First-principles data

Q: What does r2SCAN give for monoclinic NiWO4?
A: The volume of the unit cell (Z = 2) is 127.2 Å³.

Q: What does HSE06 give for Cs2MgSi (Cmcm)?
A: The volume of the unit cell is 679.9 Å³ and the number of formula units Z is 4.

Q: What does PBEsol give for Pb4TaNbO9 (P3c1)?
A: The unit cell volume is 481.4 Å³ and the number of formula units Z is 2.

Task: estimate the r2SCAN result for KY2CuS4 (Cmcm).
Answer: volume of the conventional unit cell (32 atoms) 727.7 Å³